Calculated properties

compound	method	remark	result
InTe(111)/K(110) stack	r²SCAN+rVV10	-	ideal work of separation (W_sep) 1.03 J m⁻²; shortest interatomic distance across the interface 3.22 Å; contact potential difference (CPD) 2.55 eV
YOF(0001)/SbI₃(0001) stack	r²SCAN+rVV10	-	ideal work of separation (W_sep) 0.228 J m⁻²; shortest interatomic distance across the interface 3.17 Å; interfacial dipole shift 0.0158 eV
C2/m CuAl(001) on P-3m1 Ge2Sb2Te5(0001)	r²SCAN+rVV10	this method failed a lab check: work of separation	ideal work of separation (W_sep) 0.899 J m⁻²
R-3 MnTiO3(10-14) on R-3c NdAlO3(11-20)	r²SCAN+rVV10	-	ideal work of separation (W_sep) 1.92 J m⁻²; shortest interatomic distance across the interface 1.95 Å; interfacial dipole shift 0.31 eV
YZn(110)/LuMg(110) stack, lattice match 2	r²SCAN+rVV10	-	ideal work of separation (W_sep) 2.50 J m⁻²; shortest interatomic distance across the interface 2.94 Å; contact potential difference (CPD) -0.352 eV
YVO₄(100)/GaS(0001) stack	r²SCAN+rVV10	-	ideal work of separation (W_sep) 0.319 J m⁻²; shortest interatomic distance across the interface 2.95 Å; interfacial dipole shift 0.112 eV
ScAl₃(100)/Cu₂ZnSiTe₄(001) stack	r²SCAN+rVV10	this method failed a lab check: work of separation	ideal work of separation (W_sep) 1.42 J m⁻²
Ta-terminated Ta₂AlC(0001)/Ag(111) interface	r²SCAN+rVV10	-	separation work 3.30 J m⁻²; effective work of adhesion min(W_sep, 2γ_metal) 2.48 J m⁻²; contact angle θ 0 degrees; interfacial separation 2.44 Å
Cs₂PtCl₆(110)/HfS₃(001) stack	r²SCAN+rVV10	-	ideal work of separation (W_sep) 0.186 J m⁻²; shortest interatomic distance across the interface 3.46 Å; interfacial dipole shift 0.134 eV
PbSe(100)/SnS₂(0001) stack	r²SCAN+rVV10	-	ideal work of separation (W_sep) 0.35 J m⁻²; shortest interatomic distance across the interface 3.43 Å; interfacial dipole shift -0.52 eV
SnTe(100)/Cs₂HgO₂(001) stack	r²SCAN+rVV10	-	ideal work of separation (W_sep) 0.253 J m⁻²; shortest interatomic distance across the interface 4.10 Å; interfacial dipole shift 0.981 eV
Ac(110)/cubic SrZrO₃(100) stack, lattice match 4	r²SCAN+rVV10	this method failed a lab check: work of separation	ideal work of separation (W_sep) 1.45 J m⁻²
YI₃(0001)/UO₂F₂(0001) stack	r²SCAN+rVV10	-	ideal work of separation (W_sep) 0.18 J m⁻²; shortest interatomic distance across the interface 3.61 Å; interfacial dipole shift -0.13 eV
NiAl(110)/Nb₃Si₂(110) stack	r²SCAN+rVV10	-	ideal work of separation (W_sep) 3.63 J m⁻²; shortest interatomic distance across the interface 2.31 Å; contact potential difference (CPD) 0.293 eV
Cu₂S(100)/InGaSb₂(100) [zincblende (110)] stack	r²SCAN+rVV10	-	ideal work of separation (W_sep) 0.44 J m⁻²; shortest interatomic distance across the interface 2.53 Å; interfacial dipole shift 0.61 eV
MoN(10-10)/LaH₂(110) stack	r²SCAN+rVV10	-	ideal work of separation (W_sep) 1.93 J m⁻²; shortest interatomic distance across the interface 2.31 Å; contact potential difference (CPD) 2.66 eV